Calculated properties

Mn3Fe in Immm, #71, (114) surface by r²SCAN -> surface energy 2.2 J/m2
RbHoSe2 in R-3m, #166, (10-11) surface, outermost layer half a plane of Rb, subsurface Se by r2SCAN+rVV10 -> surface energy 0.6 J/m2
3C-SiC in F-43m, #216, palladium interstitial, growth conditions most conducive to defect formation by r2SCAN with HSE06 band edges (remark: further charges may be stable) -> formation energy with Fermi level in mid gap 8.51 eV
Sr2Ta2O7 in Cmcm, #63 by r²SCAN -> bulk modulus 141 GPa
Mg6Ga3Sn in P21/c, #14 by r²SCAN -> states at the Fermi level per eV per atom of its element (Ga 4s) 0.056, states at the Fermi level per eV per atom of its element (Ga 4p) 0.38, states at the Fermi level per eV per atom of its element (Sn 5s) 0.064, states at the Fermi level per eV per atom of its element (Sn 5p) 0.24
TlAgMg2F6 in Fm-3m, #225 by r²SCAN -> mean electron mass 0.86 m_e
KAgAu2F8 in I-4, #82 by r2SCAN shifted to the HSE06 gap -> refractive index at long wavelengths 1.82, electronic permittivity 3.30, refractive index at 589 nm 1.93, birefringence at long wavelengths 0.392, birefringence at 589 nm 0.520, Abbe number 7.2
K2AgCu2Cl6 in C2/m, #12 by HSE -> sizes of the largest moments within atomic spheres (Cu) 0.29 μB
MgHg2Se2S in P1, #1 by r2SCAN+rVV10+SOC -> energy of formation -0.7 eV/atom
Nb6Cr7 in R-3m, #166 by r²SCAN -> volume 15 Å³/atom
Cd2Sn2SbP3 in C2, #5 by r2SCAN+SOC (remark: The undoped crystal's own electrons and holes change the coefficient by 10 μV/K or more up to 10¹⁸ per cm³ at 600 K and up to 10¹⁹ at 900 K, and the second set's often at heavier doping and lower temperature too. Those values, of which some even have their sign reversed, hang on the gap, and on giving electrons and holes the same relaxation time. r2SCAN usually makes a gap too narrow. HSE06 gives these bands a gap of 0.79 eV) -> undoped conductivity over relaxation time (third, 300 K) 0.00015 ×10¹⁸ per Ω m s, undoped conductivity over relaxation time (third, 600 K) 0.033 ×10¹⁸ per Ω m s, undoped conductivity over relaxation time (third, 900 K) 0.26 ×10¹⁸ per Ω m s
Bi2Te3 in P-3m1, #164, biaxially strained by +1% in the (0001) plane by rev-vdW-DF2 -> hole mass (harmonic mean over directions) 0.202 m_e, energy relative to the unstrained cell 1.022 meV/atom, mean in-plane stress, positive in tension 0.593 GPa; vs measured: unstrained Bi2Te3 (R-3m): hole mass 0.21 m_e (300 K)